DFT results

Mn$_{11}$Pb$_8$ (100) surface (Pnma)
functional: r2SCAN
remark: on the Mn side of (100), next to Mn
r2SCAN activation energy for H$_2$ dissociation from the gas phase: 0.165 eV
r2SCAN dissociative adsorption energy of H$_2$ (adjacent fragments): -0.77 eV